First-principles data

With r2SCAN+rVV10, we obtain for monoclinic NpBi$_2$Rb$_3$S$_6$ (#12) a shortest Np–S bond length of 2.84 Å, a shortest Bi–S bond length of 2.85 Å and a shortest Rb–S bond length of 3.30 Å.

With HSE06 + SOC, we obtain for FeSi-type AlPd an intrinsic electron or hole concentration at 300 K of 2e+21 cm⁻³, an intrinsic electron or hole concentration at 600 K of 2.1e+21 cm⁻³ and an intrinsic electron or hole concentration at 900 K of 2.2e+21 cm⁻³.